Simulation summary

Crystal  Space group  Method  Result
Zn2CdMgS4  Pm, No. 6  PBEsol  volume of the unit cell 170.9 Å³; number of formula units Z 1; volume per atom 21.37 Å³
UMgNa2Se4  P2/m, No. 10  r2SCAN+rVV10  conventional cell volume (Z = 1) 194.6 Å³
Sn3Zn2Sr2  Cmcm, No. 63  r2SCAN  unit-cell volume (28 atoms) 754.0 Å³
Co2Ag2Si3Ge  Pm  PBEsol  unit cell volume 112.8 Å³; number of formula units Z 1
Td-IrTaTe4  -  PET-OMat-S+D3(BJ) (machine-learned potential)  volume of the conventional unit cell 605.3 Å³; number of atoms in the cell 24
ordered In0.25Ga0.25Al0.5Sb  Cm, No. 8  r2SCAN  cell volume V (16 atoms) 490.6 Å³
TiRb3Cl6  R-3, No. 148  HSE06  unit cell volume (hexagonal axes) 985.5 Å³; number of atoms in the cell 30; volume per atom 32.85 Å³
CaSrSi  Pnma, No. 62  LAK  volume of the conventional unit cell (12 atoms) 406.8 Å³
TiTa2C3  Immm, No. 71  MACE-MPA-0 (machine-learned potential)  cell volume (Z = 2) 130.1 Å³
Hf3Ta3C2N  P3, No. 143  PBEsol  unit cell volume 129.3 Å³; number of atoms in the cell 9
AlRu2Sc3  P4/mmm, No. 123  HSE06  unit-cell volume (6 atoms) 104.1 Å³
TmKS2  R-3m, No. 166  HSE06  volume of the conventional unit cell (hexagonal axes) 301.7 Å³; number of atoms in the cell 12
Hg3ZnS4  R3m, No. 160  PET-OMAD-S (machine-learned potential)  cell volume (hexagonal axes) 568.6 Å³; number of formula units Z 3; volume per atom 23.69 Å³
Sr2CaAl  P4/mmm  r2SCAN  cell volume V 159.7 Å³; number of formula units Z 1; volume per atom 39.94 Å³
ZnMg3Te4  P-43m, No. 215  TPSS  cell volume V 263.0 Å³; number of formula units Z 1
BiAgBaS3  P2_1/m, No. 11  HISS  unit-cell volume (12 atoms) 314.8 Å³
Bi6Sn3Sb2As  C2/m, No. 12  r2SCAN  conventional cell volume 740.8 Å³; number of formula units Z 2
rock-salt InN  Fm-3m  LDA  unit-cell volume 99.19 Å³; number of atoms in the cell 8
Ti11HfN16  Pm, No. 6  HSE06  cell volume 279.7 Å³; number of formula units Z 1
wurtzite BeTe  -  PBEsol+D3  cell volume V 86.12 Å³; number of atoms in the cell 4
HfZrRh6  P4/mmm  HISS+SOC  volume of the conventional unit cell 118.5 Å³; number of atoms in the cell 8; volume per atom 14.81 Å³
Ga3AsBi2  I-4m2  r2SCAN  unit-cell volume (Z = 2) 344.7 Å³
LaGeAl  P-6m2, No. 187  r2SCAN  cell volume 71.00 Å³; number of atoms in the cell 3
TiPbO3  I4/mcm, No. 140  CHGNet 0.3.0 (machine-learned potential)  unit cell volume (Z = 4) 250.8 Å³; volume per atom 12.54 Å³
CaMgGe  P-62m  r2SCAN  cell volume V (9 atoms) 207.1 Å³; volume per atom 23.01 Å³
HfMgO3  R-3, No. 148  r2SCAN  unit cell volume (hexagonal axes, Z = 6) 343.8 Å³
Ag6AsPO8  R3, No. 146  r2SCAN  unit cell volume (hexagonal axes, 48 atoms) 675.8 Å³
CdCeCsS3  Cmcm, No. 63  r2SCAN+rVV10  unit cell volume 718.6 Å³; number of formula units Z 4
HfTaNbC3  Imm2  r2SCAN  cell volume V 138.7 Å³; number of atoms in the cell 12
PbSiS3  R3c, No. 161  PBEsol  unit cell volume (hexagonal axes, Z = 6) 802.2 Å³
IrNiNa2O6  R3, No. 146  r2SCAN+U  cell volume V (hexagonal axes, 30 atoms) 346.5 Å³; volume per atom 11.55 Å³
AlLiS2  F-43m, No. 216  r2SCAN  cell volume (Z = 16) 1254 Å³